Calculated properties

Within DFT-r2SCAN, tetragonal Ir3Rh5 (space group #123) is found to have a work of adhesion to sapphire(0001) by r2SCAN of 0.95 J/m².